Ca2 Mn1 Mo7 Na1 O32 Sr5 in No. 3 by r2SCAN+rVV10 => cell volume V 661.4 Å³, number of atoms in the cell 48
indium monoantimonide by DFT (PBE) => cell volume V 292.3 Å³, number of formula units Z 4
As2 Ca1 Ni2 Y1 in No. 164 by DFT (r2SCAN) => cell volume V (Z = 1) 112.1 Å³
Ca6 Ge1 N6 Si1 in No. 146 by DFT (LDA) => cell volume V (hexagonal axes, 42 atoms) 632.1 Å³
As1 Bi1 Ca2 Mg1 in No. 36 by DFT (LDA) => cell volume V 525.2 Å³, number of atoms in the cell 20
Al1 Co3 Nb2 in No. 123 by PET-OMat-S (machine-learned potential) => cell volume V 80.15 Å³, number of formula units Z 1
Rb2 Sn3 Te5 in No. 12 by DFT (r2SCAN) => cell volume V (20 atoms) 797.5 Å³
Mo1 S4 Zr1 in No. 6 by r2SCAN+D3(BJ) => cell volume V 118.6 Å³, number of formula units Z 1